Sr3PdAl3Ge2 (P-62m)
functional: DFT (r2SCAN)
ΔE_f: -0.57 eV atom⁻¹

Zn-Ga-Sn compound Zn5GaSn (P4/mmm)
functional: hybrid DFT (HSE06)
ΔE_f: 0.13 eV atom⁻¹

potassium holmium yttrium telluride (K2HoYTe4) (P2/m)
functional: r²SCAN+rVV10
ΔE_f: -1.66 eV atom⁻¹

GePO3F (P21/c)
functional: r²SCAN+rVV10
ΔE_f: -2.17 eV atom⁻¹